Simulation summary

Ra₂InSbO₆ (Fm-3m, No. 225); DFT-HSE06; calculated electronic band gap 2.18 eV
Hf₃Se₄Te₂ (C2/m, No. 12), under biaxial strain of -4.5% in the (100) plane, other dimensions fixed; rVV10; wavenumber of the lowest-lying optical phonon at the Brillouin zone centre (negative if imaginary) 54.56 cm^-1